Computed values

Q: What does r2SCAN+U+rVV10 give for trigonal MnTl6I8 [P-31m]?
A: The magnetisation is 0.098 T.

Task: estimate the r2SCAN result for LaGd3V4O16 [C222].
Answer: magnetisation 0.24 T

Task: estimate the r2SCAN result for hexagonal Bi3Al3Y10 [P-62m].
Answer: magnetisation 0.016 T and spin polarisation at Fermi level -7 %

Task: estimate the r2SCAN result for monoclinic AuPd6Fe2 [C2/m].
Answer: magnetisation 0.74 T and spin polarisation at Fermi level -60 %

Q: What does r2SCAN give for orthorhombic Mg3Sc13 [Amm2]?
A: The magnetisation is 0.22 T and the spin polarisation at Fermi level is -13 %.

Task: estimate the r2SCAN result for cubic Au7Cr [Fm-3m].
Answer: magnetisation 0.38 T and spin polarisation at Fermi level -23 %

Q: What does r2SCAN give for Na3PaNp2S6 [C2/m]?
A: The magnetisation is 0.41 T and the spin polarisation at Fermi level is 100 %.

Q: What does r2SCAN give for tetragonal Sn2Ni9Sc [P4/mmm]?
A: The magnetisation is 0.072 T and the spin polarisation at Fermi level is -58 %.

Task: estimate the r2SCAN result for V4CrRu3 [Pmmm].
Answer: magnetisation 0.17 T and spin polarisation at Fermi level 67 %

Q: What does r2SCAN+U give for Sr4Fe3O10 [I4/mmm]?
A: The magnetisation is 0.68 T and the spin polarisation at Fermi level is 100 %.

Q: What does r2SCAN+rVV10 give for K4InNp3Se8 [R-3m]?
A: The magnetisation is 0.29 T and the spin polarisation at Fermi level is 79 %.

Task: estimate the r2SCAN result for SrNbF6 [R-3m].
Answer: magnetisation 0.069 T